First-principles data

HSE06+SOC gives holes in diopside (CaMgSi2O6) (C2/c) a Seebeck coefficient at 300 K and a carrier concentration of 1e+18 cm⁻³ of 706 μV/K, a Seebeck coefficient at 300 K and a carrier concentration of 1e+19 cm⁻³ of 508 μV/K, a Seebeck coefficient at 300 K and a carrier concentration of 1e+20 cm⁻³ of 312 μV/K and a Seebeck coefficient at 300 K and a carrier concentration of 1e+21 cm⁻³ of 134 μV/K.
r²SCAN gives SrMg2GeSi (I4mm) a L* of 76, a CIELAB a* of -3, a b* value of 4 and a chroma C* of 4.